First-principles data

crystal, space group, functional, result
β-gallium nitride, -, rev-vdW-DF2, cell volume V (Z = 4) 93.04 Å³
AuK4I2Cl, #10, HSE06, cell volume V (Z = 1) 325.9 Å³
AgCu2Au, #47, PET-MAD-S 1.6 (machine-learned potential), cell volume V (4 atoms) 58.12 Å³
BaPtZn3, I4mm, PET-OMAD-S (machine-learned potential), cell volume V (Z = 2) 207.2 Å³
Bi2ONI, #66, r²SCAN+D4, cell volume V 439.6 Å³; number of formula units Z 4
Li4PH, #88, PET-MAD-S 1.6 (machine-learned potential), cell volume V (Z = 4) 350.6 Å³
rock-salt PbSe, Fm-3m, PBEsol, cell volume V 226.6 Å³; number of atoms in the cell 8; volume per atom 28.32 Å³
Zn5Hf4Sc, #123, PBEsol, cell volume V (Z = 1) 173.9 Å³; volume per atom 17.39 Å³